Formula, Symmetry, Method, Remark, Result
tetragonal In5PAs4, "I-4m2, tetragonal", r2SCAN+D3(BJ), -, unit cell volume 550.6 Å³; number of atoms in the cell 20
monoclinic KRbO2, "C2/c, monoclinic", PBEsol, -, unit cell volume 321.3 Å³; number of formula units Z 4; volume per atom 20.08 Å³
tetragonal In2Mg6La, "P4/mmm, tetragonal", PET-OMat-S (machine-learned potential), -, unit cell volume (Z = 1) 227.5 Å³; volume per atom 25.28 Å³
tetragonal Mn3LiNaS4, "P-42m, tetragonal", r2SCAN, -, unit cell volume 197.5 Å³; number of formula units Z 1
GaS2, P-1, r2SCAN+rVV10, -, unit cell volume (6 atoms) 133.3 Å³; volume per atom 22.21 Å³
trigonal Al2GaPSb2, "P3m1, trigonal", PBEsol, -, unit cell volume (Z = 1) 155.6 Å³
orthorhombic Zr4SiGe, "Imma, orthorhombic", GAM, -, unit cell volume 465.2 Å³; number of formula units Z 4
monoclinic AuAgCu8, "P2/m, monoclinic", r2SCAN+SOC, -, unit cell volume (Z = 1) 128.7 Å³
monoclinic AuLi5Cl6, "C2/m, monoclinic", LDA, -, unit cell volume 404.2 Å³; number of atoms in the cell 24
monoclinic Ti2Na2AgKO6, "C2, monoclinic", SevenNet-0 (machine-learned potential), -, unit cell volume 345.2 Å³; number of formula units Z 2; volume per atom 14.38 Å³
monoclinic CaGe4O9, "C2, monoclinic", r2SCAN+rVV10, -, unit cell volume (Z = 2) 335.9 Å³; volume per atom 12.00 Å³
LiCd2InS4, I-42m, HSE06, -, unit cell volume 386.6 Å³; number of atoms in the cell 16
tetragonal Cu3Cd5, "I4mm, tetragonal", PET-MAD-S 1.6 (machine-learned potential), -, unit cell volume (Z = 2) 272.9 Å³
orthorhombic Dy3O4Br, "Cmcm, orthorhombic", PBE, -, unit cell volume (Z = 4) 563.2 Å³; volume per atom 17.60 Å³
rhombohedral Mn2SeS, "R-3m, rhombohedral", r2SCAN+rVV10, -, "unit cell volume (hexagonal axes, 12 atoms) 219.5 Å³"
tetragonal Ru3Ta2Ti, "P4/mmm, tetragonal", r2SCAN+SOC, -, unit cell volume 91.55 Å³; number of atoms in the cell 6
monoclinic La6AsP3Se2, "C2/m, monoclinic", r2SCAN+rVV10, -, unit cell volume (Z = 2) 673.4 Å³
monoclinic CuNi, "C2/m, monoclinic", PBE, -, unit cell volume 90.90 Å³; number of atoms in the cell 8
TiAu4, I4/m, HSE06, -, unit cell volume 168.9 Å³; number of formula units Z 2
tetragonal CdSiSb2, "I-42d, tetragonal", r2SCAN+rVV10, -, unit cell volume 478.4 Å³; number of atoms in the cell 16
AgZn2InS4, I-42m, PBEsol+D3(BJ), -, unit cell volume 339.2 Å³; number of formula units Z 2
HfGeO4, P-421m, r2SCAN, -, unit cell volume (Z = 2) 130.2 Å³; volume per atom 10.85 Å³
triclinic LuLiSeS, "P1, triclinic", SOGGA, -, unit cell volume (Z = 3) 237.2 Å³
rhombohedral Ta15C13, "R-3m, rhombohedral", r2SCAN, -, unit cell volume (hexagonal axes) 982.0 Å³; number of formula units Z 3
tetragonal Ni4IrCo3, "P4/mmm, tetragonal", MACE-MPA-0 (machine-learned potential), -, unit cell volume (Z = 1) 92.57 Å³; volume per atom 11.57 Å³
cubic Cr2FeTe4, "Fd-3m, cubic", MACE-MPA-0 (machine-learned potential), -, unit cell volume 1454 Å³; number of atoms in the cell 56
CoNi4Be8, C2/m, r2SCAN, -, unit cell volume 220.2 Å³; number of atoms in the cell 26
L12 Al3Sc, -, LAK, -, unit cell volume 68.85 Å³; number of atoms in the cell 4
CrGeO4, I41md, MACE-MPA-0 (machine-learned potential), -, unit cell volume 238.2 Å³; number of atoms in the cell 24
orthorhombic Au2CaGeS4, "I222, orthorhombic", LDA, doubtful: it relaxed to a cell whose proportions differ from the given one's by over 8%, unit cell volume 336.9 Å³; number of atoms in the cell 16; volume per atom 21.06 Å³
Na4Li2MnCl8, I4/mmm, MACE-MPA-0 (machine-learned potential), -, unit cell volume 677.5 Å³; number of formula units Z 2
tetragonal Au2Y3, "P4/mbm, tetragonal", r2SCAN, -, unit cell volume 252.7 Å³; number of formula units Z 2